Compound, Symmetry, System, Functional, Computed band gap [eV], observed
CsAgF₆, R3̄, -, RS-DDH, 6.14, -
Ta₂NbP, -, "thin (010)-oriented layer, film thickness ~14 Å, plane indexed on the ordered lattice, Zr replacing the outermost Nb atoms", HSE06 hybrid DFT, 0.00, -
germanium disulfide, P3₁21, -, optB88-vdW, 1.66, GeS2 (phase not stated): band gap = 3.4 eV
Ga₂C, P6₃/mmc, at the lattice parameters of Al₂C, HSE06 hybrid DFT, 0.35, -
Ca3SnTe4, P4/mmm, -, r²SCAN+rVV10, 0.80, -
C15H16O2S, P-1, -, HSE06 hybrid DFT, 2.85, -
CuAlSiTe₄, I4̄, "(001) in-plane biaxial strain of -3%, no out-of-plane cell relaxation", HSE06 hybrid DFT, 1.58, -
Li2CaAg2P2, R-3m, -1.6% biaxial strain in the (10-10) plane, HSE06 hybrid DFT, 0.00, -